First-principles data

Formula  Space group  Functional  Volume of the conventional unit cell (16 atoms) [Å³]  Volume per atom [Å³]
monoclinic NaInSTe  Cc, no. 9  r²SCAN  509.4  31.84